Simulation summary

LiInSnCl6 (space group #163)
functional: r2SCAN+rVV10
quadrupole coupling size (In): 9.40 MHz
highest NQR line (In): 1.57 MHz
field gradient Vzz (Sn): -0.55 ×10²¹ V/m²
field gradient's asymmetry (Sn): 0.00
field gradient Vzz (Cl): 11.9 ×10²¹ V/m²
field gradient's asymmetry (Cl): 0.66

AgCu3F7 (space group #2)
functional: r²SCAN
mean on site force constant (Ag): 67 N/m
mean on site force constant (Cu): 212 N/m
mean on site force constant (F): 109 N/m